According to r2SCAN meta-GGA, Eu1 N8 O1 Si6 [Imm2] has a VB1–VB2 splitting in the spin channel of the VBM of 0.00 eV and a separation of the valence-band edges of the two spin channels of 2.77 eV. According to HSE06 hybrid DFT, CsNpBr6 [R-3m] has a calculated smallest direct gap of 1.62 eV. At the r2SCAN+rVV10 level, half-Heusler CaAuBi(110) surface (top layer half a plane of CaAuBi, then CaAuBi) shows an electron work function of 3.86 eV. At the mBEEF level, As1 Ba2 Bi1 Zn1 [P2$_1$/m] (under biaxial strain of -2% in the (010) plane) shows a calculated minimum direct band gap of 0.492 eV. According to CHGNet 0.3.0 (machine-learned potential), Ga4Sb3P [P-43m] (-1.5% uniaxial strain along [111]) has a wavenumber of the lowest-lying optical phonon at the Brillouin zone centre (negative if imaginary) of 49.69 cm⁻¹. According to r2SCAN meta-GGA, Pd3 Se4 [Fd-3m] has an imaginary part of the interband dielectric function at 0.5 eV of 42, an imaginary part of the interband dielectric function at 0.75 eV of 46, an imaginary part of the interband dielectric function at 1 eV of 33, an imaginary part of the interband dielectric function at 1.25 eV of 33, an imaginary part of the interband dielectric function at 1.5 eV of 31 and an imaginary part of the interband dielectric function at 2 eV of 20. At the HSE06 + spin-orbit coupling level, n-type carriers in Cs1 Se3 Y1 Zn1 [Cmcm] shows a thermoelectric power (TEP) at 600 K with doping of 1e+18 per cubic centimetre of -581 μV K⁻¹, a thermoelectric power (TEP) at 600 K with doping of 1e+19 per cubic centimetre of -384 μV K⁻¹, a thermoelectric power (TEP) at 600 K with doping of 1e+20 per cubic centimetre of -196 μV K⁻¹ and a thermoelectric power (TEP) at 600 K with doping of 1e+21 per cubic centimetre of -62 μV K⁻¹. At the r2SCAN+SOC level, Al1 Ga3 N6 Sc2(100) surface [C2/m] (13.6 Å thick) shows a surface energy of 2.26 J/m^2. According to r2SCAN meta-GGA, In2 Mg3 Sc3 [Amm2] has a mean net atomic charge of Sc from Bader analysis of 0.92 e, a mean net atomic charge of Mg from Bader analysis of 0.99 e and a mean net atomic charge of In from Bader analysis of -2.85 e. At the r2SCANh level, O4 Po1 Ti1 [P2$_1$] shows a net magnetic moment μ of 0.00 μB/atom. At the PBEsol+DMFT at 600 K with a fixed double counting level, Cr3TaS8 [P-6m2] (double counting: fixed, bands: pbesol, kelvin: 600) shows a smaller of the magnetic-ion shares of the valence and conduction band edge states in DMFT, taken as 0 when no gap exists or a wide band sets it of 0.00 %. At the r2SCAN+rVV10 level, Bi2 Sb1 Sc4 Te1 [P2/m] shows an average volume of scandium atoms by Bader partitioning of 12.5 Å3, an average volume of bismuth atoms by Bader partitioning of 39.9 Å3, an average volume of antimony atoms by Bader partitioning of 39.1 Å3 and an average volume of tellurium atoms by Bader partitioning of 38.5 Å3. According to DFT (PBEsol), Cu1 Ga2 Li1 Se4 [I-4] (+1.5% strain along [110], no Poisson relaxation) has a wavenumber of the lowest-lying optical phonon at the Brillouin zone centre (negative if imaginary) of 63.73 cm⁻¹. At the r2SCAN meta-GGA level, Cd3 Mg1 S2 Se2 [R3m] (under biaxial strain of -2% in the (0001) plane) shows a calculated bandgap of 0.44 eV. According to DFT (PBEsol), Ba1 S2 Zn1 [R-3m] has a hole effective mass m$_h$* harmonically averaged over directions of 0.902 m₀, a Voigt–Reuss–Hill shear modulus of 3.08 GPa, an isotropic Young's modulus in the Voigt–Reuss–Hill (VRH) scheme of 8.91 GPa, a second-order elastic constant C$_{11}$ of 32.79 GPa and a second-order elastic constant C$_{12}$ of 20.79 GPa. At the r2SCAN meta-GGA level, SrLaIn [P63/mmc] shows a real dielectric function ε$_1$(633 nm) of -4.8 and an imaginary permittivity ε″ at 633 nm of 20. According to r2SCAN + spin-orbit coupling, Mn2 Pt9 Zr1 [P4/mmm] has a spin magnetization μ₀M of 0.60 T. At the r2SCAN+rVV10 level, C$_{12}$H$_{26}$Br$_2$N$_2$O$_2$ [P-1] shows a bulk-to-shear modulus ratio of 1.93, a speed of longitudinal sound waves of 3.59 km s⁻¹, a shear-wave speed c$_s$ of 1.99 km s⁻¹, a Debye velocity of 2.21 km s⁻¹, a Debye temperature θ$_D$ of 321 K and a minimum phonon thermal conductivity of 1.0 W/m·K. According to r2SCAN+U shifted to the HSE06 gap, Cr1 Mg30 O32 Ti1 [P4/mmm] has a calculated onset energy in excess of the band gap E$_g$ of 1.47 eV, a direct optical absorption onset E$_{onset}$ at 10 μm⁻¹ of 6.41 eV, a coefficient of direct absorption for 589 nm light of 0.018 per μm and a η$_{max}$ of an ideal 0.5 μm thick solar cell (direct transitions only) of 0.9 %. At the r2SCAN + spin-orbit coupling level, Mn3 Ta2 Ti1 [P4/mmm] shows a Ti orbital magnetic moment (spin quantization axis along c) of -0.007 μ_B, a Ta orbital magnetic moment (spin quantization axis along c) of -0.015 μ_B and a μ$_{orb}$ of Ta (spins ∥ a) of -0.014 μ_B. At the r2SCAN meta-GGA level, C1 S5 Y5 [C2/m] shows an unscreened free-electron (Drude) plasma energy of 2.97 eV, a minimum unscreened ħω_p over polarizations of 2.65 eV, a lowest plasmon excitation energy of 1.26 eV, an optical transparency window width ΔE above the plasmon of 0.55 eV, an opaque-surface solar absorptance α$_{sol}$ of 72 % and a fraction of daylight transmitted by a 10-nm-thick film of 67 %. At the r2SCAN+U+rVV10 level, Br12 Cs4 Cu1 Sb2 [C2/m] shows a Cu–Br nearest-neighbor distance of 2.51 angstrom, a Sb–Br nearest-neighbor distance of 2.64 angstrom and a Cs–Br nearest-neighbor distance of 3.77 angstrom. According to r2SCAN+rVV10, cubic HoTl(111)/fcc Cu(111) has a work of separation of 2.33 J/m^2, a shortest distance across the interface of 2.62 angstrom and a contact potential difference Φ(HoTl) − Φ(Cu) of -0.738 eV. According to r2SCAN meta-GGA, Ga3 La1 Zn9 [C2/m] has a closest Zn–Zn contact distance of 2.48 angstrom, a Zn–Ga nearest-neighbor distance of 2.60 angstrom and a La–Zn nearest-neighbor distance of 3.19 angstrom.